Simulation summary

B (space group Pnnm), holes by r²SCAN+SOC → S at carrier concentration 1e+18 cm⁻³ and T = 300 K 564 μV K⁻¹, S at carrier concentration 1e+19 cm⁻³ and T = 300 K 367 μV K⁻¹, S at carrier concentration 1e+20 cm⁻³ and T = 300 K 180 μV K⁻¹, S at carrier concentration 1e+21 cm⁻³ and T = 300 K 58 μV K⁻¹
rhombohedral Tb(HCO₂)₃ (space group R3m), electron carriers by r²SCAN+SOC → S at carrier concentration 1e+18 cm⁻³ and T = 300 K -586 μV K⁻¹, S at carrier concentration 1e+19 cm⁻³ and T = 300 K -389 μV K⁻¹, S at carrier concentration 1e+20 cm⁻³ and T = 300 K -200 μV K⁻¹, S at carrier concentration 1e+21 cm⁻³ and T = 300 K -62 μV K⁻¹
CuCl (space group Pa-3), holes by r²SCAN+SOC (remark: The undoped crystal's own electrons and holes change the coefficient by 10 μV/K or more up to 10¹⁸ per cm³ at 600 K and up to 10¹⁹ at 900 K, and the second set's often at heavier doping and lower temperature too. Those values, of which some even have their sign reversed, hang on the gap, and on giving electrons and holes the same relaxation time. r2SCAN usually makes a gap too narrow. HSE06 gives these bands a gap of 2.13 eV) → S at carrier concentration 1e+18 cm⁻³ and T = 300 K 676 μV K⁻¹, S at carrier concentration 1e+19 cm⁻³ and T = 300 K 479 μV K⁻¹, S at carrier concentration 1e+20 cm⁻³ and T = 300 K 294 μV K⁻¹, S at carrier concentration 1e+21 cm⁻³ and T = 300 K 152 μV K⁻¹
LaHBr2 (space group P63/mmc), holes by r²SCAN+SOC → S at carrier concentration 1e+18 cm⁻³ and T = 300 K 680 μV K⁻¹, S at carrier concentration 1e+19 cm⁻³ and T = 300 K 482 μV K⁻¹, S at carrier concentration 1e+20 cm⁻³ and T = 300 K 290 μV K⁻¹, S at carrier concentration 1e+21 cm⁻³ and T = 300 K 132 μV K⁻¹
sulvanite-type Cu₃VSe₄, hole carriers by r²SCAN+SOC (remark: The undoped crystal's own electrons and holes change the coefficient by 10 μV/K or more up to 10¹⁸ per cm³ at 900 K, and the second set's often at heavier doping and lower temperature too. Those values hang on the gap, and on giving electrons and holes the same relaxation time. r2SCAN usually makes a gap too narrow. HSE06 gives these bands a gap of 1.69 eV) → S at carrier concentration 1e+18 cm⁻³ and T = 300 K 552 μV K⁻¹, S at carrier concentration 1e+19 cm⁻³ and T = 300 K 356 μV K⁻¹, S at carrier concentration 1e+20 cm⁻³ and T = 300 K 181 μV K⁻¹, S at carrier concentration 1e+21 cm⁻³ and T = 300 K 65 μV K⁻¹
monoclinic BaIn₂As₂ (space group P2/m), electron carriers by r²SCAN+SOC (remark: The undoped crystal's own electrons and holes change the coefficient by 10 μV/K or more up to 10¹⁸ per cm³ at 900 K, and the second set's often at heavier doping and lower temperature too. Those values hang on the gap, and on giving electrons and holes the same relaxation time. r2SCAN usually makes a gap too narrow. HSE06 gives these bands a gap of 0.67 eV) → S at carrier concentration 1e+18 cm⁻³ and T = 300 K -240 μV K⁻¹, S at carrier concentration 1e+19 cm⁻³ and T = 300 K -91 μV K⁻¹, S at carrier concentration 1e+20 cm⁻³ and T = 300 K -41 μV K⁻¹
SiOF2 (space group Pnna), electrons by HSE06+SOC → S at carrier concentration 1e+18 cm⁻³ and T = 300 K -431 μV K⁻¹, S at carrier concentration 1e+19 cm⁻³ and T = 300 K -236 μV K⁻¹, S at carrier concentration 1e+20 cm⁻³ and T = 300 K -79 μV K⁻¹
monoclinic CuBeGaSe₃ (space group Cm), hole carriers by r²SCAN+SOC (remark: The undoped crystal's own electrons and holes change the coefficient by 10 μV/K or more up to 10¹⁸ per cm³ at 900 K, and the second set's often at heavier doping and lower temperature too. Those values hang on the gap, and on giving electrons and holes the same relaxation time. r2SCAN usually makes a gap too narrow. HSE06 gives these bands a gap of 1.78 eV) → S at carrier concentration 1e+18 cm⁻³ and T = 300 K 579 μV K⁻¹, S at carrier concentration 1e+19 cm⁻³ and T = 300 K 381 μV K⁻¹, S at carrier concentration 1e+20 cm⁻³ and T = 300 K 184 μV K⁻¹, S at carrier concentration 1e+21 cm⁻³ and T = 300 K 33 μV K⁻¹
monoclinic Sn₃SeS₃ (space group P2₁/m), electron carriers by HSE06+SOC → S at carrier concentration 1e+18 cm⁻³ and T = 300 K -289 μV K⁻¹, S at carrier concentration 1e+19 cm⁻³ and T = 300 K -157 μV K⁻¹, S at carrier concentration 1e+20 cm⁻³ and T = 300 K -89 μV K⁻¹, S at carrier concentration 1e+21 cm⁻³ and T = 300 K -57 μV K⁻¹
orthorhombic Ge₂ON₂ (space group Cmc2₁), electron carriers by HSE06+SOC → S at carrier concentration 1e+18 cm⁻³ and T = 300 K -350 μV K⁻¹, S at carrier concentration 1e+19 cm⁻³ and T = 300 K -166 μV K⁻¹, S at carrier concentration 1e+20 cm⁻³ and T = 300 K -47 μV K⁻¹
monoclinic BaWN₃ (space group C2/m), hole carriers by r²SCAN+SOC (remark: The undoped crystal's own electrons and holes change the coefficient by 10 μV/K or more up to 10¹⁸ per cm³ at 900 K, and the second set's often at heavier doping and lower temperature too. Those values hang on the gap, and on giving electrons and holes the same relaxation time. r2SCAN usually makes a gap too narrow. HSE06 gives these bands a gap of 2.02 eV) → S at carrier concentration 1e+18 cm⁻³ and T = 300 K 681 μV K⁻¹, S at carrier concentration 1e+19 cm⁻³ and T = 300 K 484 μV K⁻¹, S at carrier concentration 1e+20 cm⁻³ and T = 300 K 293 μV K⁻¹, S at carrier concentration 1e+21 cm⁻³ and T = 300 K 135 μV K⁻¹
ZrTe3 (space group P21/m), electrons by HSE06+SOC → S at carrier concentration 1e+18 cm⁻³ and T = 300 K -22 μV K⁻¹, S at carrier concentration 1e+19 cm⁻³ and T = 300 K -22 μV K⁻¹, S at carrier concentration 1e+20 cm⁻³ and T = 300 K -20 μV K⁻¹, S at carrier concentration 1e+21 cm⁻³ and T = 300 K -10 μV K⁻¹
triclinic Sr₃Si₂B₆O₁₆ (space group P-1), electron carriers by HSE06+SOC → S at carrier concentration 1e+18 cm⁻³ and T = 300 K -408 μV K⁻¹, S at carrier concentration 1e+19 cm⁻³ and T = 300 K -217 μV K⁻¹, S at carrier concentration 1e+20 cm⁻³ and T = 300 K -73 μV K⁻¹, S at carrier concentration 1e+21 cm⁻³ and T = 300 K -32 μV K⁻¹
triclinic NaLa(SO₄)₂ (space group P-1), electron carriers by r²SCAN+SOC (remark: The electrons are so heavy that they may hop rather than move in bands, which the calculation assumes) → S at carrier concentration 1e+18 cm⁻³ and T = 300 K -867 μV K⁻¹, S at carrier concentration 1e+19 cm⁻³ and T = 300 K -669 μV K⁻¹, S at carrier concentration 1e+20 cm⁻³ and T = 300 K -470 μV K⁻¹, S at carrier concentration 1e+21 cm⁻³ and T = 300 K -271 μV K⁻¹
monoclinic Cu₂ZrTe₃ (space group C2/m), hole carriers by r²SCAN+SOC (remark: The undoped crystal's own electrons and holes change the coefficient by 10 μV/K or more up to 10¹⁹ per cm³ at 300 K, up to 10²⁰ at 600 K and up to 10²⁰ at 900 K, and the second set's often at heavier doping and lower temperature too. Those values, of which some even have their sign reversed, hang on the overlap, and on giving electrons and holes the same relaxation time. r2SCAN can close a real gap. HSE06 gives these bands a gap of 0.19 eV) → S at carrier concentration 1e+18 cm⁻³ and T = 300 K -4 μV K⁻¹, S at carrier concentration 1e+19 cm⁻³ and T = 300 K 9 μV K⁻¹, S at carrier concentration 1e+20 cm⁻³ and T = 300 K 54 μV K⁻¹, S at carrier concentration 1e+21 cm⁻³ and T = 300 K 28 μV K⁻¹
tetragonal Ag₂TiF₆ (space group P4₂/mnm), electron carriers by r²SCAN+SOC (remark: The electrons are so heavy that they may hop rather than move in bands, which the calculation assumes) → S at carrier concentration 1e+18 cm⁻³ and T = 300 K -692 μV K⁻¹, S at carrier concentration 1e+19 cm⁻³ and T = 300 K -494 μV K⁻¹, S at carrier concentration 1e+20 cm⁻³ and T = 300 K -299 μV K⁻¹, S at carrier concentration 1e+21 cm⁻³ and T = 300 K -126 μV K⁻¹